Calculated properties

| Formula | Space group | Case | Functional | Result |
|---|---|---|---|---|
| Hf2AlN MAX phase | P63/mmc | - | r²SCAN | absolute value of eQV_zz/h at the aluminum nucleus 15.9 MHz; highest NQR transition frequency for Al 4.77 MHz; nitrogen electric field gradient (V$_{zz}$) -0.17 ×10²¹ V/m²; N quadrupolar asymmetry parameter η$_Q$ 0.00; absolute value of eQV_zz/h at the nitrogen nucleus 0.083 MHz; highest NQR transition frequency for N 0.062 MHz |
| Mn2Al4Si5O18 | Cccm | - | r2SCAN+U | electron band mass 0.57 mₑ |
| orthorhombic C1 N1 Na1 O1 | Cmcm | - | evGW0+BSE | binding energy E$_b$ of the lowest-energy direct exciton 3.381 eV; lowest optically allowed excitonic transition energy 7.983 eV; index of refraction n at a wavelength of 589 nm accounting for electron-hole attraction 1.530 |
| (100) cubic O8 Si1 Sn6 surface | F-43m | top layer half a layer of Sn, then 2 O, from the bulk band edges | r²SCAN | valence band maximum below the vacuum level 4.48 eV |
| orthorhombic Au3 In5 Sc2 | Cmc2$_1$ | - | r²SCAN | average QTAIM atomic volume of Sc 13.3 Å3; average QTAIM atomic volume of Au 27.1 Å3; average QTAIM atomic volume of In 21.7 Å3 |
| tetragonal O4 Os1 | I-42m | P = 6 GPa | N12 | calculated bandgap 2.88 eV |
| Ga(010) on top of MoC(10−11) | - | - | r2SCAN+rVV10 | reversible work per unit area to separate the interface into two free surfaces 2.86 J m-2; adhesion energy W$_{ad}$ (capped at twice the metal's surface energy) 2.64 J m-2; Young–Dupré contact angle 0 degrees; interlayer distance at the interface 1.75 Å |
| Ag2CdSiSe4 | I-42m | - | LDA | cell volume per atom 24.1 Å³ per atom |